Computed values

Compound, Symmetry, Theory, Remark, Result, experimental value
Mg(N3)2·6H2O, "Fmmm, orthorhombic", r²SCAN+rVV10, -, energy above hull 152 meV/atom; cohesive energy 3.82 eV/atom; density 1.55 g/cm³, -
NaPtRhO4, "Imma, orthorhombic", r²SCAN, -, energy above hull 2 meV/atom; cohesive energy 4.44 eV/atom; density 7.40 g/cm³; formation energy with spin-orbit coupling -1.090 eV/atom, -
CrVO4-type indium orthophosphate, -, r²SCAN, -, energy above hull 53 meV/atom; cohesive energy 5.06 eV/atom; density 4.75 g/cm³, density = 4.9 g/cm³
Li2WSiN4, "I-4, tetragonal", r²SCAN, -, energy above hull 29 meV/atom; cohesive energy 5.32 eV/atom; density 5.14 g/cm³; formation energy with spin-orbit coupling -0.946 eV/atom, -
K3In5Se8, "P422, tetragonal", r²SCAN+rVV10, -, energy above hull 26 meV/atom; cohesive energy 3.32 eV/atom; density 4.96 g/cm³, -
Cd[B(OH)4]2·2H2O, "P2/c, monoclinic", r²SCAN+rVV10, -, energy above hull 0.0 meV/atom; cohesive energy 4.24 eV/atom; density 2.67 g/cm³, -
KScSiSe4, "P21/m, monoclinic", r²SCAN+rVV10, -, energy above hull 31 meV/atom; cohesive energy 4.25 eV/atom; density 3.88 g/cm³, -
RbK3Mo2O8, P-3m1, r²SCAN, -, energy above hull 53 meV/atom; cohesive energy 4.89 eV/atom; density 3.11 g/cm³, -
Pr2OCl3, "C2/m, monoclinic", r²SCAN+rVV10, 4f levels left out, energy above hull 24 meV/atom; density 4.57 g/cm³, -
RbNaMnCl6, "P312, trigonal", r²SCAN+U+rVV10, -, energy above hull 81 meV/atom; density 2.37 g/cm³, -
C10H14ClMnN5O5, P-1, r²SCAN+rVV10, -, energy above hull 310 meV/atom; cohesive energy 4.58 eV/atom; density 1.82 g/cm³, -
Ba2PbPuO6, "Fm-3m, cubic", r²SCAN, -, energy above hull 70 meV/atom; cohesive energy 5.33 eV/atom; density 8.33 g/cm³; formation energy with spin-orbit coupling -2.619 eV/atom, -
CdTcCl6, "P-31m, trigonal", r²SCAN+rVV10, -, energy above hull 43 meV/atom; cohesive energy 3.12 eV/atom; density 3.34 g/cm³, -
NaEuAsS4, "Ama2, orthorhombic", r²SCAN, -, energy above hull 14 meV/atom; cohesive energy 3.69 eV/atom; density 3.72 g/cm³, -
Ba4Ti3O10, Fmm2, r²SCAN, -, energy above hull 3 meV/atom; cohesive energy 6.33 eV/atom; density 5.95 g/cm³, -
TlCdTeCl, "P3m1, trigonal", r²SCAN+rVV10, -, energy above hull 63 meV/atom; cohesive energy 2.68 eV/atom; density 5.85 g/cm³; formation energy with spin-orbit coupling -0.758 eV/atom, -
RbPbTmCl6, "P312, trigonal", r²SCAN+rVV10, 4f levels left out, energy above hull 42 meV/atom; density 3.74 g/cm³; formation energy with spin-orbit coupling -2.164 eV/atom, -
HgGaAlTe2Se2, "C2, monoclinic", r²SCAN+rVV10, -, energy above hull 43 meV/atom; cohesive energy 3.10 eV/atom; density 5.85 g/cm³; formation energy with spin-orbit coupling -0.542 eV/atom, -
Y3RuO7, "Amm2, orthorhombic", r²SCAN, -, energy above hull 0.0 meV/atom; cohesive energy 6.55 eV/atom; density 5.68 g/cm³, -
ZnPu2F8, "C2/m, monoclinic", r²SCAN+U, -, energy above hull 90 meV/atom; density 7.26 g/cm³, -
BaSr(CN2)Br2, "Cm, monoclinic", r²SCAN, -, energy above hull 16 meV/atom; cohesive energy 5.02 eV/atom; density 4.04 g/cm³, -
Rb6Au5Cl, "C2/m, monoclinic", r²SCAN, -, energy above hull 69 meV/atom; cohesive energy 2.48 eV/atom; density 5.17 g/cm³; formation energy with spin-orbit coupling -0.518 eV/atom, -
FeAuF6, "R-3, rhombohedral", r²SCAN+U, -, energy above hull 88 meV/atom; density 5.66 g/cm³; formation energy with spin-orbit coupling -1.826 eV/atom, -
α-neodymium metaborate, -, r²SCAN, 4f levels left out, energy above hull 11 meV/atom; density 4.46 g/cm³, -
Cu2Cd3Cl8, "C2/m, monoclinic", r²SCAN+rVV10, -, energy above hull 12 meV/atom; cohesive energy 2.92 eV/atom; density 4.22 g/cm³, -
C30H28F4N12O6, P-1, r²SCAN+rVV10, -, energy above hull 298 meV/atom; cohesive energy 4.94 eV/atom; density 1.52 g/cm³, -
Tl2Y2PaS6, "C2/m, monoclinic", r²SCAN+rVV10, -, energy above hull 38 meV/atom; cohesive energy 5.27 eV/atom; density 5.39 g/cm³; formation energy with spin-orbit coupling -1.722 eV/atom, -
Rb11O5I, C2/m, r²SCAN+rVV10, -, energy above hull 80 meV/atom; cohesive energy 2.58 eV/atom; density 3.86 g/cm³; formation energy with spin-orbit coupling -1.122 eV/atom, -
RbScGeTe3, P21/m, r²SCAN+rVV10, -, energy above hull 0.0 meV/atom; cohesive energy 3.78 eV/atom; density 4.77 g/cm³; formation energy with spin-orbit coupling -1.002 eV/atom, -
C14H14Cl2N4Zn, "P21, monoclinic", r²SCAN+rVV10, -, energy above hull 222 meV/atom; cohesive energy 4.81 eV/atom; density 1.72 g/cm³, -
RbK3Au2Bi2, "Pm, monoclinic", r²SCAN+rVV10, -, energy above hull 3 meV/atom; cohesive energy 2.53 eV/atom; density 5.98 g/cm³; formation energy with spin-orbit coupling -0.464 eV/atom, -
C6H6CuN2O4, "C2/c, monoclinic", r²SCAN+rVV10, -, energy above hull 255 meV/atom; cohesive energy 4.90 eV/atom; density 2.15 g/cm³, -